PbB2S4 [I422]
functional: PET-OMAD-S (machine-learned potential)
conventional cell volume: 261.2 Å³
number of atoms in the cell: 14
volume per atom: 18.66 Å³

Ca2SnSe4 [Cmmm]
functional: r²SCAN+rVV10
unit cell volume: 394.5 Å³
number of atoms in the cell: 14